Task: estimate the r²SCAN+rVV10 result for Ge2 Se1 Te1 (space group Cm, no. 8).
Answer: conventional cell volume (32 atoms) 864.3 Å³

Q: What does PET-OMat-S (machine-learned potential) give for LaFe2Ge2 (space group I4/mmm)?
A: The conventional cell volume is 175.3 Å³ and the number of atoms in the cell is 10.

Q: What does GFN1-xTB (tight binding) give for Ga2 Mg1 O4 (space group R3m, no. 160)?
A: The conventional cell volume (hexagonal axes) is 454.4 Å³ and the number of atoms in the cell is 42.

Q: What does DFT-r2SCAN give for Cl2 F2 Pd1 Rb2 (space group Pmm2, no. 25)?
A: The conventional cell volume is 180.4 Å³, the number of formula units Z is 1 and the volume per atom is 25.77 Å³.

Q: What does DFT-r2SCAN give for Cs5Co9CuAs10 (space group P4/n)?
A: The conventional cell volume is 1102 Å³ and the number of formula units Z is 2.

Q: What does DFT-PBEsol give for beta-AlGaO$_3$?
A: The conventional cell volume is 202.0 Å³ and the number of formula units Z is 4.

Q: What does HSE06+D3 give for O8 W2 Zr1 (space group P-3m1, no. 164)?
A: The conventional cell volume (11 atoms) is 185.5 Å³ and the volume per atom is 16.87 Å³.

Task: estimate the DFT-PBE result for C1 Si3 (space group P3m1, no. 156).
Answer: conventional cell volume (Z = 1) 59.71 Å³